DFT results

Within r²SCAN, LaRh2SnSb in P4/nmm, tetragonal is found to have a unit-cell volume (Z = 2) of 216.8 Å³.

Within GGA-PBE, Al2CTe in R3m, rhombohedral is found to have a unit cell volume (hexagonal axes, Z = 3) of 234.9 Å³.

Within r²SCAN+U, Rb3Co2F7 in I4/mmm, tetragonal is found to have a volume of the unit cell of 374.6 Å³, a number of atoms in the cell of 24 and a volume per atom of 15.61 Å³.

Within GFN1-xTB (tight binding), zinc blende SnGe is found to have a volume of the unit cell of 226.2 Å³, a number of formula units Z of 4 and a volume per atom of 28.27 Å³.

L12 NbRh3 was studied in r²SCAN, where its unit-cell volume (4 atoms) equals 57.79 Å³.

RbIn3Cr2O8(OH)6 in R-3m, rhombohedral was studied in r²SCAN, where its unit cell volume (hexagonal axes) equals 960.2 Å³, its number of atoms in the cell equals 78 and its volume per atom equals 12.31 Å³.

Within GGA-PBE, Nb3GeS4O in P-6m2, hexagonal is found to have a unit-cell volume of 173.8 Å³ and a number of formula units Z of 1.

Sb2CuSn in Fm-3m, cubic was studied in GGA-PBE, where its volume of the conventional unit cell (Z = 4) equals 392.8 Å³.

Within r²SCAN+D3(BJ), ZnGa2SiO6 in I4/m, tetragonal is found to have a unit cell volume (20 atoms) of 202.4 Å³ and a volume per atom of 10.12 Å³.

Within optB88-vdW, ferruccite (NaBF4) is found to have a volume of the unit cell (24 atoms) of 283.2 Å³.

Within PET-MAD-S 1.6 (machine-learned potential), MnP-type WP in Pnma, orthorhombic is found to have a unit cell volume (8 atoms) of 116.3 Å³.

MgBe2F6 in P1 was studied in r²SCAN, where its unit cell volume (9 atoms) equals 109.6 Å³.